Calculated properties

formula & space group & system & theory & remark & result \\
\hline
HfNi2ZnAl4 & I4/mmm & - & r2SCAN & metallic, and in good metals electrons carry most of the heat & bulk over shear modulus 1.53; longitudinal sound speed 6.03 km/s; transverse sound speed 3.56 km/s; mean sound speed 3.95 km/s; Debye temperature 485 K; minimum lattice thermal conductivity 1.2 W/(m K) \\
amorphous Ta$_{2}$O$_{5}$–Nb$_{2}$O$_{5}$–SiO$_{2}$–ZrO$_{2}$ (57.9 mol% Ta$_{2}$O$_{5}$, 17.5 mol% Nb$_{2}$O$_{5}$, 12.3 mol% SiO$_{2}$, 12.3 mol% ZrO$_{2}$) & - & - & r²SCAN+rVV10 & a learned potential made the glass & density 6.084 g/cm³; Young's modulus 82.793 GPa; mean coordination of the cations 5.522; mean bond length 1.950 Å; formation energy -3.012 eV/atom \\
ZnPbBr$_{4}$ & I4$_{1}$/amd, #141 & - & r²SCAN with spin–orbit coupling & - & valence spin splitting 0.00 meV; valence spin splitting coefficient α 0.00 eV Å; conduction spin splitting 0.00 meV; conduction spin splitting coefficient α 0.00 eV Å \\
FeSi$_{4}$As$_{4}$ & P1, #1 & - & r2SCAN & - & mean Bader basin volume (Fe) 12.7 Å³; mean Bader basin volume (Si) 13.6 Å³; mean Bader basin volume (As) 23.6 Å³ \\
Al$_{4}$GaCu$_{3}$La$_{2}$ & P-4m2, #115 & - & r2SCAN & - & absorption of a small sphere in water (400 to 700 nm) 15 μm²/μm³; absorption of a small sphere in water (700 to 1350 nm) 6.9 μm²/μm³ \\
La$_{2}$SiO$_{5}$ & C2/c, #15 & positive charge carriers (holes) & HSE06 with spin–orbit coupling & The holes are so heavy that they may hop rather than move in bands, which the calculation assumes & Seebeck coefficient at 300 K (doping 1e+18 per cm³) 700 μV/K; Seebeck coefficient at 300 K (doping 1e+19 per cm³) 502 μV/K; Seebeck coefficient at 300 K (doping 1e+20 per cm³) 307 μV/K; Seebeck coefficient at 300 K (doping 1e+21 per cm³) 129 μV/K \\
Mg5Se4S & Immm & at 300 K & r2SCAN & - & cubic forces at classical thermal displacements percent of harmonic 21; four phonon percent of heat carrying phonons scattering 11; tunnelling percent of conductivity 6 \\
PbBa$_{3}$I$_{2}$ & C2/c, #15 & - & r²SCAN+rVV10 & - & states at the Fermi level 0.062 per eV per atom \\
Ga$_{3}$In$_{2}$As$_{3}$Sb$_{2}$ & Imm2, #44 & - & PET-OMat-S+D3(BJ) (machine-learned potential) & - & elastic Debye temperature 244.7 K \\
Ga$_{4}$PtRh & I4$_{1}$/amd, #141 & - & r2SCAN & - & mean Bader charge (Rh) -1.09 e; mean Bader charge (Pt) -1.34 e; mean Bader charge (Ga) 0.61 e \\
FeSr$_{3}$SbO$_{7}$ & I4mm, #107 & - & r²SCAN+U & - & field gradient Vzz (Fe) 5.99 ×10²¹ V/m²; field gradient's asymmetry (Fe) 0.00; field gradient Vzz (Sb) -18.7 ×10²¹ V/m²; field gradient's asymmetry (Sb) 0.00; quadrupole coupling size (Sb) 246 MHz; highest NQR line (Sb) 73.7 MHz \\
CdAg$_{2}$SiSeS$_{3}$ & Cm, #8 & - & r2SCAN & - & mean on site force constant (Ag) 47 N/m; mean on site force constant (Cd) 81 N/m; mean on site force constant (Si) 264 N/m; mean on site force constant (Se) 132 N/m; mean on site force constant (S) 148 N/m \\
PtPdTi$_{2}$ & Cmmm, #65 & - & r2SCAN & - & shear modulus 78.9 GPa; Young's modulus 208 GPa; Poisson ratio 0.32; density 10.7 g/cm³; hydrostatic bulk modulus 187 GPa; universal anisotropy index 0.92 \\
TaHfSi & I4/mmm, #139 & - & r2SCAN & - & absorption of a small sphere in water (400 to 700 nm) 14 μm²/μm³; absorption of a small sphere in water (700 to 1350 nm) 4.8 μm²/μm³ \\
RuScCa$_{2}$O$_{6}$ & Fm-3m, #225 & - & WC & not the ground state & net moment 0.21 μB/atom \\
Ga6Al2Se5S3 & P3m1 & - & HSE06+D3 & - & volume 23.9 Å³/atom \\
bilayer with W$_{0.5}$Mo$_{0.5}$Te$_{2}$ on top of hafnium disulfide & - & - & r²SCAN+rVV10 with HSE06 band edges & unreliable, as it has next to no gap; this method failed a lab check: barrier for holes & hole barrier from the lower sheet into the upper -1.847 eV \\
RhBa$_{4}$SbO$_{8}$ & Cmmm, #65 & at 600 K & r2SCAN & - & lattice thermal conductivity within one 100 nm grain (a) 2.0 W/(m K); lattice thermal conductivity within one 100 nm grain (b) 1.3 W/(m K); lattice thermal conductivity within one 100 nm grain (c) 1.9 W/(m K) \\
Ti$_{16}$Si$_{31}$P & C2, #5 & - & r2SCAN & - & bulk modulus 149 GPa \\
InIr$_{4}$Sr$_{2}$Ge$_{3}$ & P-4m2, #115 & - & r2SCAN & - & states at the Fermi level per eV per atom of its element (Sr 4d) 0.31; states at the Fermi level per eV per atom of its element (Ir 5d) 0.41; states at the Fermi level per eV per atom of its element (In 5s) 0.075; states at the Fermi level per eV per atom of its element (In 5p) 0.32; states at the Fermi level per eV per atom of its element (Ge 4s) 0.061; states at the Fermi level per eV per atom of its element (Ge 4p) 0.28 \\
Mn$_{3}$OF$_{5}$ & C2/m, #12 & - & r²SCAN+U & - & energy above hull 21 meV/atom; density 4.08 g/cm³ \\
Cu$_{9}$Ag & C2/m, #12 & (100) face, 12.1 Å film & r²SCAN+D4 & - & work function 4.29 eV \\
Ge$_{2}$S$_{3}$ & Pnma, #62 & V$_{Ge}$ center, site 4c at 0.05 0.25 0.16, in the growth that favours it most & r²SCAN+rVV10 with HSE06 band edges & further charges may be stable & formation energy with Fermi level at valence band top (charge 0) 1.84 eV; formation energy with Fermi level at valence band top (charge -2) 2.89 eV \\
RuMoTaV & P4mm, #99 & - & SevenNet-l3i5 (machine-learned potential) & - & lowest optical phonon at the zone centre (negative if imaginary) 98.70 cm⁻¹ \\